DFT results

triclinic Li6Nb2O7 (space group P-1) by HSE06 with spin–orbit coupling -> S (undoped, τ ∝ 1/DOS, 900 K) -463 μV/K